{"formula": "NbS3-I", "sg": "P-1", "case": "at 300 K", "xc": "r²SCAN+rVV10", "κL ∥ a (within one 100 nm grain) [W m-1 K-1]": 9.2, "phonon thermal conductivity in the b direction inside one 100 nm grain [W m-1 K-1]": 12, "intragranular κ_lat along the c axis (grain size 100 nm) [W m-1 K-1]": 0.79}